1. SbP5O14 (#62), N incorporated on the O sublattice (NO), 8d site (0.12, 0.5, 0.68): r2SCAN with HSE06 band edges (remark: further charges may be stable) (-1/0) charge transition level above the VBM 1.17 eV, (-1/0) charge transition level below the CBM 5.15 eV
2. Bi4O7 (#2), C incorporated on the O sublattice (CO), atomic position 2i: 0.11, 0.91, 0.77: r2SCAN with HSE06 band edges (remark: further charges may be stable) (+1/+2) charge transition level above the VBM 0.91 eV, (+1/+2) charge transition level below the CBM 1.28 eV, (0/+1) charge transition level above the VBM 1.01 eV, (0/+1) charge transition level below the CBM 1.18 eV
3. RhSbS3 (Pnma), Sb on S's site, site 4c at 0.5 0.25 0.6: r2SCAN with HSE06 band edges (-1/0) charge transition level above the VBM 0.03 eV, (-1/0) charge transition level below the CBM 1.22 eV
4. AgCuZnSiTe4 (I-4), interstitial H: r2SCAN+rVV10 with HSE06 band edges (-1/+1) charge transition level above the VBM 0.26 eV, (-1/+1) charge transition level below the CBM 0.73 eV
5. Sr2Si2Se5 (#14), F incorporated on the Se sublattice (FSe), Wyckoff 4e, x = 0.33, y = 0.51, z = 0.29: HSE (-1/+1) charge transition level above the VBM 2.09 eV, (-1/+1) charge transition level below the CBM 0.76 eV
6. baddeleyite (zirconium oxide), Si–C complex (SiZr–CO): r²SCAN (+3/+4) charge transition level above the VBM 1.95 eV, (+2/+3) charge transition level above the VBM 2.07 eV, (-2/+2) charge transition level above the VBM 2.65 eV
7. amorphous Zr2Al2O7, P on O's site, mean over sites: r²SCAN (remark: the same calculation in HSE06 failed its lab check; a learned potential made the glass) (0/+1) charge transition level above the VBM 3.02 eV, (-1/0) charge transition level above the VBM 2.12 eV, (-1/+1) charge transition level above the VBM 2.57 eV
8. Bi4(P2Se6)3 (#2), H interstitial (H_i): r2SCAN+rVV10 with HSE06 band edges (-1/+1) charge transition level above the VBM 1.39 eV, (-1/+1) charge transition level below the CBM 0.65 eV
9. ordered Mg0.75Hg0.25Te (#215), Te self-interstitial (Te_i): HSE (+1/+2) charge transition level above the VBM 0.13 eV, (+1/+2) charge transition level below the CBM 1.86 eV, (0/+1) charge transition level above the VBM 0.62 eV, (0/+1) charge transition level below the CBM 1.37 eV
10. ordered Mg0.25Hg0.75Se (#215), Se vacancy (VSe): DD-RSH-CAM (remark: further charges may be stable) (+1/+2) charge transition level above the VBM 1.02 eV, (+1/+2) charge transition level below the CBM 0.01 eV, (0/+1) charge transition level above the VBM 1.04 eV, (0/+1) charge transition level below the CBM 0.00 eV
11. wurtzite gallium mononitride (#186), N vacancy (VN): HSE (+1/+3) charge transition level above the VBM 0.43 eV, (+1/+3) charge transition level below the CBM 2.77 eV, (0/+1) charge transition level above the VBM 3.09 eV, (0/+1) charge transition level below the CBM 0.11 eV
12. BaS2O7 (P-1), interstitial H: HSE (-1/+1) charge transition level above the VBM 2.97 eV, (-1/+1) charge transition level below the CBM 4.05 eV